Q: What does r2SCAN give for F on O's site next to Si on Sc's site in cubic Sc2O3 (Ia-3)?
A: The binding energy (positive if they attract) (F_O(+1) + Si_Sc(+1) → F_O–Si_Sc(+2)) is 0.18 eV, the binding energy (positive if they attract) (F_O(+1) + Si_Sc(-1) → F_O–Si_Sc(0)) is 0.94 eV and the binding energy (positive if they attract) (F_O(-1) + Si_Sc(-1) → F_O–Si_Sc(-2)) is 1.00 eV.